{"compound": "TiSi2C3", "space_group": "I-4m2", "method": "PET-OMat-S (machine-learned potential)", "energy of formation [eV/atom]": -0.1}
{"compound": "Ca2GaTaO6", "space_group": "P21/c, No. 14", "method": "DFT (PBE)", "volume [Å³/atom]": 12}
{"compound": "VB", "space_group": "Cmcm, No. 63", "system": "fixed NiB cell", "method": "DFT (PBEsol)", "electron-phonon coupling constant λ": 0.167, "electrons' mean free path at 300 K [nm]": 19.49}
{"compound": "alpha-SnO", "system": "sheet, layer count 4", "method": "r2SCAN+rVV10", "cleavage energy [J/m2]": 0.5}
{"compound": "KSc(SO4)2", "space_group": "P-3", "method": "r2SCAN meta-GGA", "density [g/cm³]": 2.66, "cohesive energy [eV/atom]": 5.00, "experimental value": "KSc(SO4)2 (monoclinic, KFe(SO4)2 type, C2/m): density = 2.58 g/cm³ (X-ray density)"}
{"compound": "In2Ge3Se2Cl2", "space_group": "P-3m1, No. 164", "method": "r2SCAN+rVV10", "density [g/cm³]": 4.67, "cohesive energy [eV/atom]": 3.41}
{"compound": "rock-salt TaC", "space_group": "Fm-3m", "system": "Nb substituting for Ta, 1 in 16", "method": "DFT (PBEsol)", "density of states within about 0.4 eV of the Fermi level [states/eV per atom]": 0.311}
{"compound": "cubic CdS", "space_group": "F-43m, No. 216", "system": "under biaxial strain of +0.75% in the (110) plane", "method": "Stillinger-Weber (force field)", "energy relative to the unstrained cell [meV/atom]": 1.160, "mean in-plane stress, positive in tension [GPa]": 0.989}
{"compound": "hcp Lu", "system": "+1% uniaxial deformation along [0001]", "method": "PBE+SOC", "density of states within about 0.2 eV of the Fermi level [states/eV per atom]": 1.649, "mean Fermi velocity [10⁵ m/s]": 3.073}
{"compound": "ordered AgTe0.5S1.5", "space_group": "Cc, No. 9", "method": "r2SCAN meta-GGA", "density [g/cm³]": 5.14, "energy above competing phases [meV/atom]": -15, "cohesive energy [eV/atom]": 2.90}
{"compound": "LiPr2IrO6", "space_group": "P21/c, No. 14", "method": "DFT (PBE)", "remark": "4f moments left out", "largest atomic moment [μB]": 0.81, "magnetisation [T]": 0.19, "size of the spin polarisation at Fermi level [%]": 99, "lead of parallel spins over the best other order [meV per magnetic atom]": 4}
{"compound": "LuBiS2I2", "space_group": "Pmmn", "method": "r2SCAN+D4", "density [g/cm³]": 5.60, "energy above competing phases [meV/atom]": 47}
{"compound": "SnSSe", "space_group": "P-3m1, No. 164", "method": "PBE+D3(BJ)", "lowest optical phonon at the zone centre (negative if imaginary) [cm⁻¹]": 28.14}
{"compound": "Cs4ZrSnI12", "space_group": "R-3m", "system": "+2.25% biaxial strain in the (11-20) plane", "method": "HSE06@PBE", "theoretical band gap [eV]": 1.3}
{"compound": "Hf(CN2)2", "space_group": "Pbcn, No. 60", "method": "r2SCAN meta-GGA", "energy of formation [eV/atom]": -0.6}
{"compound": "BiZrSbS5", "space_group": "Cm", "method": "r2SCAN+rVV10", "volume [Å³/atom]": 26}
{"compound": "CsVMoCl6", "space_group": "P3m1, No. 156", "method": "r2SCAN+rVV10", "largest atomic moment [μB]": 2.26, "magnetisation [T]": 0.00}
{"compound": "SnCdZnTe3", "space_group": "P3m1, No. 156", "method": "DFT (PBEsol)", "remark": "without LO-TO splitting", "top optical phonon [cm-1]": 167}
{"compound": "ordered CdS0.5Se0.5", "space_group": "P-4m2, No. 115", "system": "+2% [001] uniaxial strain, lateral dimensions fixed", "method": "HSE06@PBE", "theoretical smallest direct gap [eV]": 1.560}
{"compound": "hexagonal ZnS (11-20) surface", "system": "t_film = 3.8 Å", "method": "DFT (PBE)", "surface ionization energy [eV]": 6.3, "experimental value": "ZnS (phase not stated): surface ionisation energy = 7.5 eV (photothreshold)"}
{"compound": "rock-salt SrS", "system": "+3% [001]/[110] shear strain", "method": "DFT (PBE)", "remark": "doubtful", "mean electron mass [m_e]": 0.40}
{"compound": "ZnGeN2", "space_group": "R-3m, No. 166", "system": "(0001) biaxial strain, ε∥ = -3.6%, ε⊥ = 0", "method": "PET-MAD-S 1.6+D3(BJ) (machine-learned potential)", "lowest optical phonon at the zone centre (negative if imaginary) [cm⁻¹]": 137.4}
{"compound": "Ruddlesden–Popper Na2Gd2Ti3O10", "method": "r2SCAN meta-GGA", "theoretical least direct gap [eV]": 2.57}
{"compound": "Ta2NbN3", "space_group": "P-62m, No. 189", "method": "r2SCAN meta-GGA", "phonon-limited resistivity at 300 K [μΩ cm]": 13}
{"compound": "SrAl2S4", "space_group": "I422", "method": "r2SCAN+rVV10", "net moment [μB/atom]": 0.0}
{"compound": "LBO (LiB3O5)", "method": "r2SCAN, Reuss's bound at 300 K", "Reuss bulk modulus at 300 K by r2SCAN [GPa]": 81.1}
{"compound": "Rb4AuI3", "space_group": "I4/mmm, No. 139", "method": "r2SCAN meta-GGA", "density [g/cm³]": 3.91, "energy above competing phases [meV/atom]": 22, "cohesive energy [eV/atom]": 2.62}
{"compound": "Mn2NCl", "space_group": "R-3m", "method": "DFT (PBE)", "largest atomic moment [μB]": 3.45, "magnetisation [T]": 0.00, "lead of parallel spins over the best other order [meV per magnetic atom]": -357.3}
{"compound": "CdSc2Te4", "space_group": "Fd-3m, No. 227", "method": "r2SCAN+rVV10", "density [g/cm³]": 5.35, "cohesive energy [eV/atom]": 3.99}
{"compound": "L12 TiZn3 (111) surface", "system": "t_film = 6.7 Å", "method": "DFT (PBEsol)", "work function [eV]": 4.0}
{"compound": "xenotime YPO4", "method": "r2SCAN, quasi-harmonic to first order", "thermal pressure coefficient at 300 K by r2SCAN [MPa/K]": 1.78}
{"compound": "TiMoN2", "space_group": "P-6m2, No. 187", "method": "SevenNet-l3i5 (machine-learned potential)", "elastic constant C44 [GPa]": 48.29, "Poisson's ratio (Hill average)": 0.393, "longitudinal speed of sound in a polycrystal [km/s]": 7.407, "transverse speed of sound in a polycrystal [km/s]": 3.111, "elastic Debye temperature [K]": 485.1}